First-principles data

1. amorphous Si–Ti–O–N (34.1 at.% Si, 2.2 at.% Ti, 45.9 at.% O and 17.8 at.% N): r²SCAN (remark: a learned potential made the glass) formation energy -2.320 eV/atom